Simulation summary

## triclinic AlSbTe3 [P-1, triclinic]
r2SCAN results
conventional cell volume (Z = 2): 370.9 Å³
volume per atom: 37.09 Å³

## Sr3Ag2Zn [P2/m]
PBEsol results
unit cell volume: 169.2 Å³
number of atoms in the cell: 6

## trigonal Al2NP [P3m1, trigonal]
PBE results
conventional cell volume: 61.03 Å³
number of formula units Z: 1

## monoclinic MgMnO2 [Cm, monoclinic]
PET-OMat-S (machine-learned potential) results
unit cell volume: 106.0 Å³
number of atoms in the cell: 8

## Ca2ZnO3 [P-3m1]
PBEsol results
unit-cell volume: 72.96 Å³
number of atoms in the cell: 6

## triclinic Ag7Cd4KS16Si4 [P1, triclinic]
r²SCANh results
volume of the unit cell (32 atoms): 728.6 Å³

## tetragonal Hf3Te2Tl [P4/mmm, tetragonal]
r²SCAN+rVV10 results
unit-cell volume: 150.3 Å³
number of atoms in the cell: 6

## trigonal Ag3Hg2O2Sc [P-3m1, trigonal]
r2SCAN results
unit cell volume (Z = 1): 134.5 Å³
volume per atom: 16.81 Å³

## Cu6S5Te [P3m1]
PBE results
unit cell volume (Z = 1): 227.5 Å³
volume per atom: 18.95 Å³

## rhombohedral Te2YZr [R-3m, rhombohedral]
r2SCAN results
unit cell volume (hexagonal axes): 331.0 Å³
number of atoms in the cell: 12
volume per atom: 27.58 Å³

## cubic BBeGa [F-43m, cubic]
vdW-DF2 results
unit-cell volume: 129.8 Å³
number of atoms in the cell: 12

## orthorhombic InMnS3Sc [Pnma, orthorhombic]
r2SCAN results
conventional cell volume (Z = 4): 509.8 Å³

## trigonal barium metaantimonate [P-31m, trigonal]
r²SCAN+rVV10 results
cell volume V (Z = 1): 140.8 Å³

## trigonal Fe2MnNi [P3m1, trigonal]
MACE-MPA-0 (machine-learned potential) results
volume of the conventional unit cell (4 atoms): 44.23 Å³

## monoclinic CdMg3S2Te3Zn [Cm, monoclinic]
r2SCAN results
cell volume (20 atoms): 567.4 Å³

## tetragonal AgGaLa2Sb4 [P-4m2, tetragonal]
LAK results
unit-cell volume: 232.9 Å³
number of atoms in the cell: 8
volume per atom: 29.12 Å³

## rhombohedral Ga2GeSe [R3m, rhombohedral]
HSE06 results
volume of the conventional unit cell (hexagonal axes): 291.1 Å³
number of atoms in the cell: 12

## trigonal AsCsO6Te [P312, trigonal]
r2SCAN results
volume of the unit cell: 150.6 Å³
number of formula units Z: 1

## monoclinic Al2CuRh [C2/m, monoclinic]
PET-MAD-S 1.6 (machine-learned potential) results
cell volume (Z = 2): 108.6 Å³
volume per atom: 13.57 Å³

## trigonal CuLiNaRbTe2 [P3m1, trigonal]
HSE06+D3 results
volume of the conventional unit cell: 149.3 Å³
number of atoms in the cell: 6

## trigonal LaO6Y3 [P3m1, trigonal]
MACE-MPA-0 (machine-learned potential) results
unit-cell volume (Z = 1): 145.5 Å³

## Mg3Bi [Pm-3m]
r2SCAN results
unit-cell volume: 95.96 Å³
number of formula units Z: 1

## trigonal Al3Ga2InP6 [P3m1, trigonal]
GFN1-xTB (tight binding) results
conventional cell volume (12 atoms): 269.3 Å³

## hexagonal NiRhY [P-6m2, hexagonal]
MACE-MPA-0 (machine-learned potential) results
volume of the conventional unit cell (3 atoms): 56.31 Å³
volume per atom: 18.77 Å³